Simulation summary

| compound | space group | method | cell volume [Å³] | number of formula units Z |
|---|---|---|---|---|
| In2GaAlSe6 | P-6m2 | revPBE+D3(BJ) | 241.9 | 1 |